Calculated properties

When Ta3O8 [Pmma] is calculated with hybrid DFT (HSE06), the computed bandgap energy is 0.00 eV.